DFT results

Q: What does r2SCAN+U give for Fe3Mn2Li5O10 (P-1)?
A: The energy separation to the next valence band of the same spin is 0.16 eV.